When TaPd6Cu5 (Cmmm) is calculated with r2SCAN meta-GGA, the plasma energy is 4.24 eV, the root-mean-square Fermi velocity is 5.69 ×10⁵ m/s, the ρ·λ is 17.0 ×10⁻¹⁶ Ω m², the ω$_{p}$,min is 3.25 eV, the max. plasma freq. is 4.76 eV and the electrical resistivity times electron mean free path (ρ·λ) for transport along the best axis is 14.2 ×10⁻¹⁶ Ω m².
When orthorhombic TiMnGe (#62) is calculated with r2SCAN meta-GGA, the plasma energy is 1.03 eV, the root-mean-square Fermi velocity is 1.81 ×10⁵ m/s, the ρ·λ is 89.7 ×10⁻¹⁶ Ω m², the ω$_{p}$,min is 0.75 eV, the max. plasma freq. is 1.23 eV and the electrical resistivity times electron mean free path (ρ·λ) for transport along the best axis is 65.0 ×10⁻¹⁶ Ω m².
When tetragonal Zr$_{4}$PdSn (#124) is calculated with r2SCAN meta-GGA, the plasma energy is 2.83 eV, the root-mean-square Fermi velocity is 2.56 ×10⁵ m/s, the ρ·λ is 17.8 ×10⁻¹⁶ Ω m², the ω$_{p}$,min is 2.21 eV, the max. plasma freq. is 3.76 eV and the electrical resistivity times electron mean free path (ρ·λ) for transport along the best axis is 11.5 ×10⁻¹⁶ Ω m².
We ran r2SCAN meta-GGA on Mn5Ga (Cmmm) and found that its plasma energy is 3.85 eV, its root-mean-square Fermi velocity is 4.08 ×10⁵ m/s, its ρ·λ is 14.2 ×10⁻¹⁶ Ω m², its ω$_{p}$,min is 2.79 eV, its max. plasma freq. is 4.30 eV and its electrical resistivity times electron mean free path (ρ·λ) for transport along the best axis is 11.3 ×10⁻¹⁶ Ω m².
When La2MgCu2 (P4/mbm) is calculated with r2SCAN meta-GGA, the plasma energy is 3.27 eV, the root-mean-square Fermi velocity is 3.31 ×10⁵ m/s, the ρ·λ is 16.5 ×10⁻¹⁶ Ω m², the ω$_{p}$,min is 3.26 eV, the max. plasma freq. is 3.28 eV and the electrical resistivity times electron mean free path (ρ·λ) for transport along the best axis is 15.8 ×10⁻¹⁶ Ω m².
We ran r²SCAN+rVV10 on monoclinic BaInGe$_{2}$Se$_{6}$ (#15) and found that its plasma energy is 2.08 eV, its root-mean-square Fermi velocity is 4.49 ×10⁵ m/s, its ρ·λ is 53.7 ×10⁻¹⁶ Ω m², its ω$_{p}$,min is 1.19 eV, its max. plasma freq. is 3.11 eV and its electrical resistivity times electron mean free path (ρ·λ) for transport along the best axis is 25.3 ×10⁻¹⁶ Ω m².
When tetragonal Pt$_{2}$FeGa (#123) is calculated with r2SCAN meta-GGA, the plasma energy is 4.62 eV, the root-mean-square Fermi velocity is 4.95 ×10⁵ m/s, the ρ·λ is 12.7 ×10⁻¹⁶ Ω m², the ω$_{p}$,min is 3.71 eV, the max. plasma freq. is 6.05 eV and the electrical resistivity times electron mean free path (ρ·λ) for transport along the best axis is 7.89 ×10⁻¹⁶ Ω m².
We ran r2SCAN meta-GGA on orthorhombic Mg$_{2}$Ni$_{5}$Si$_{4}$ (#69) and found that its plasma energy is 4.25 eV, its root-mean-square Fermi velocity is 5.04 ×10⁵ m/s, its ρ·λ is 15.3 ×10⁻¹⁶ Ω m², its ω$_{p}$,min is 2.80 eV, its max. plasma freq. is 5.77 eV and its electrical resistivity times electron mean free path (ρ·λ) for transport along the best axis is 9.44 ×10⁻¹⁶ Ω m².
When Ti6RuBi2 (P-62m) is calculated with r2SCAN meta-GGA, the plasma energy is 1.90 eV, the root-mean-square Fermi velocity is 2.05 ×10⁵ m/s, the ρ·λ is 34.5 ×10⁻¹⁶ Ω m², the ω$_{p}$,min is 1.22 eV, the max. plasma freq. is 2.81 eV and the electrical resistivity times electron mean free path (ρ·λ) for transport along the best axis is 20.3 ×10⁻¹⁶ Ω m².
When YCo3 (Cmcm) is calculated with r2SCAN meta-GGA, the plasma energy is 2.56 eV, the root-mean-square Fermi velocity is 2.46 ×10⁵ m/s, the ρ·λ is 22.9 ×10⁻¹⁶ Ω m², the ω$_{p}$,min is 2.13 eV, the max. plasma freq. is 2.85 eV and the electrical resistivity times electron mean free path (ρ·λ) for transport along the best axis is 19.8 ×10⁻¹⁶ Ω m².
We ran r2SCAN meta-GGA on orthorhombic Zr$_{12}$In$_{3}$Bi (#47) and found that its plasma energy is 2.70 eV, its root-mean-square Fermi velocity is 2.61 ×10⁵ m/s, its ρ·λ is 19.1 ×10⁻¹⁶ Ω m², its ω$_{p}$,min is 2.37 eV, its max. plasma freq. is 2.91 eV and its electrical resistivity times electron mean free path (ρ·λ) for transport along the best axis is 16.4 ×10⁻¹⁶ Ω m².
We ran r2SCAN meta-GGA on hexagonal Ti$_{4}$CuAuN$_{2}$ (#187) and found that its plasma energy is 2.76 eV, its root-mean-square Fermi velocity is 3.24 ×10⁵ m/s, its ρ·λ is 22.6 ×10⁻¹⁶ Ω m², its ω$_{p}$,min is 1.62 eV, its max. plasma freq. is 3.18 eV and its electrical resistivity times electron mean free path (ρ·λ) for transport along the best axis is 17.8 ×10⁻¹⁶ Ω m².
When RhIrIn2 (Fm-3m) is calculated with r2SCAN meta-GGA, the plasma energy is 4.98 eV, the root-mean-square Fermi velocity is 5.12 ×10⁵ m/s and the ρ·λ is 14.1 ×10⁻¹⁶ Ω m².
When monoclinic Y$_{2}$Ir$_{2}$Si$_{2}$C (#12) is calculated with r2SCAN meta-GGA, the plasma energy is 3.15 eV, the root-mean-square Fermi velocity is 3.97 ×10⁵ m/s, the ρ·λ is 20.7 ×10⁻¹⁶ Ω m², the ω$_{p}$,min is 2.37 eV, the max. plasma freq. is 3.54 eV and the electrical resistivity times electron mean free path (ρ·λ) for transport along the best axis is 15.9 ×10⁻¹⁶ Ω m².
We ran r2SCAN meta-GGA on tetragonal ZrNb$_{2}$Al$_{4}$ (#139) and found that its plasma energy is 1.92 eV, its root-mean-square Fermi velocity is 3.74 ×10⁵ m/s, its ρ·λ is 53.5 ×10⁻¹⁶ Ω m², its ω$_{p}$,min is 1.89 eV, its max. plasma freq. is 1.98 eV and its electrical resistivity times electron mean free path (ρ·λ) for transport along the best axis is 51.5 ×10⁻¹⁶ Ω m².
We ran r2SCAN meta-GGA on LiPdAu2O4 (C2/m) and found that its plasma energy is 3.26 eV, its root-mean-square Fermi velocity is 3.40 ×10⁵ m/s, its ρ·λ is 19.1 ×10⁻¹⁶ Ω m², its ω$_{p}$,min is 1.34 eV, its max. plasma freq. is 4.06 eV and its electrical resistivity times electron mean free path (ρ·λ) for transport along the best axis is 13.0 ×10⁻¹⁶ Ω m².